Q: What does r2SCAN+rVV10 give for monoclinic Zn2InGaCl6 in C2/c?
A: The theoretical E_gap is 3.65 eV.

Task: estimate the DFT (LDA) result for cubic FeSi (iron monosilicide) in Pm-3m (-1.5% strain applied along the [001] axis) (remark: doubtful).
Answer: average Fermi velocity 1.786 10⁵ m/s